Computed values

| crystal | symmetry | method | shortest Pd–Ge distance [Å] | shortest Au–Ge distance [Å] | shortest Sr–Au distance [Å] |
|---|---|---|---|---|---|
| SrPd2AuGe | P4/nmm | r2SCAN | 2.48 | 2.51 | 3.15 |